formula & space group & case & method & electronic heat capacity coefficient γ [mJ/(mol K²)] \\
\hline
(110)-oriented Co$_4$VTi$_3$ surface & P4/mmm & thickness t = 4.1 Å & PBEsol+DMFT & 23.672 \\
InRh & P6$_3$/mmc & - & PBEsol+DMFT & 2.218 \\